Simulation summary

Task: estimate the GFN1-xTB (tight binding) result for SiGe in P4322.
Answer: cell volume (8 atoms) 184.8 Å³

Q: What does PBEsol give for CdZn4S3Te2 in Imm2?
A: The volume of the conventional unit cell (20 atoms) is 471.1 Å³.

Task: estimate the rVV10 result for PtTaNbTe6 in Cm.
Answer: unit-cell volume 510.4 Å³ and number of formula units Z 2

Task: estimate the r2SCAN result for TlGa3Al2N6 in P3m1.
Answer: unit cell volume (Z = 1) 143.1 Å³

Q: What does r2SCAN+D3(BJ) give for AlPSiSe in P3m1?
A: The conventional cell volume is 89.95 Å³, the number of formula units Z is 1 and the volume per atom is 22.49 Å³.

Task: estimate the MACE-MPA-0 (machine-learned potential) result for moncheite (platinum ditelluride).
Answer: conventional cell volume (3 atoms) 78.31 Å³

Task: estimate the PET-OMat-S (machine-learned potential) result for NiLiAs in F-43m.
Answer: volume of the unit cell (Z = 4) 171.3 Å³

Task: estimate the r2SCAN+D3(BJ) result for AlB3P4 in Pmm2.
Answer: cell volume 143.5 Å³ and number of formula units Z 1

Q: What does PET-MAD-S 1.6 (machine-learned potential) give for Hf3Rh2Cu in P4/mmm?
A: The cell volume V (6 atoms) is 102.6 Å³.

Q: What does PET-MAD-S 1.6 (machine-learned potential) give for HfPtAuCu in I-4m2?
A: The conventional cell volume is 127.5 Å³ and the number of formula units Z is 2.

Q: What does PBEsol give for In5PAs4 in R3m?
A: The unit-cell volume (hexagonal axes, 30 atoms) is 830.3 Å³.

Task: estimate the MACE-MPA-0 (machine-learned potential) result for SrCo2As2 in I4/mmm.
Answer: unit-cell volume (10 atoms) 183.9 Å³ and volume per atom 18.39 Å³

Q: What does PBEsol give for δ-Ni5Ga3?
A: The volume of the unit cell is 182.9 Å³ and the number of formula units Z is 2.

Q: What does OFR2 give for Ag2RaSiS4 in I-42m?
A: The unit-cell volume is 368.8 Å³ and the number of atoms in the cell is 16.

Q: What does SevenNet-0 (machine-learned potential) give for MgMn4ZnSe6 in Amm2?
A: The volume of the conventional unit cell (24 atoms) is 572.8 Å³.

Task: estimate the PBEsol result for Sr2HfSnO6 in C2/m.
Answer: conventional cell volume 267.1 Å³ and number of atoms in the cell 20

Task: estimate the r2SCAN+rVV10 result for CaNiIn4 in Cmcm.
Answer: cell volume 527.9 Å³ and number of atoms in the cell 24

Q: What does r2SCAN give for KNaTc2Cl12 in R-3m?
A: The cell volume (hexagonal axes) is 1221 Å³ and the number of formula units Z is 3.

Q: What does r2SCAN give for Ca2RuPdN in P4/mmm?
A: The volume of the unit cell is 90.90 Å³ and the number of atoms in the cell is 5.

Q: What does SevenNet-0 (machine-learned potential) give for Ta2Se5 in Pmm2?
A: The conventional cell volume (14 atoms) is 373.6 Å³.

Task: estimate the SevenNet-0 (machine-learned potential) result for A15 V3Ge in Pm-3n.
Answer: unit cell volume 108.3 Å³ and number of formula units Z 2

Task: estimate the r2SCAN+U result for CsFeBP3O11 in Pnma.
Answer: volume of the conventional unit cell (Z = 4) 938.4 Å³

Task: estimate the revPBE result for Al2S3 in R3.
Answer: unit cell volume (hexagonal axes, 30 atoms) 684.4 Å³

Task: estimate the r2SCAN result for Ag3O in R-3.
Answer: unit cell volume (hexagonal axes) 366.5 Å³, number of atoms in the cell 24 and volume per atom 15.27 Å³